r²SCAN predicts that W2MnCoB2 (Pmc21) has a magnetic moment per formula unit of 0.00 μB.